Q: What does r²SCAN with spin–orbit coupling give for LaCaON (P4/mmm, No. 123) (remark: The undoped crystal's own electrons and holes change the coefficient by 10 μV/K or more up to 10¹⁹ per cm³ at 600 K and up to 10²⁰ at 900 K, and the second set's often at heavier doping and lower temperature too. Those values, of which some even have their sign reversed, hang on the gap, and on giving electrons and holes the same relaxation time. r2SCAN usually makes a gap too narrow. HSE06 gives these bands a gap of 0.90 eV)?
A: The intrinsic Seebeck coefficient along the a axis at room temperature is -140 μV K⁻¹, the intrinsic Seebeck coefficient along the a axis at 600 K is -82 μV K⁻¹, the intrinsic Seebeck coefficient along the a axis at 900 K is -57 μV K⁻¹, the Seebeck coefficient S_c of the undoped material at room temperature is -66 μV K⁻¹, the Seebeck coefficient S_c of the undoped material at 600 K is -160 μV K⁻¹ and the Seebeck coefficient S_c of the undoped material at 900 K is -247 μV K⁻¹.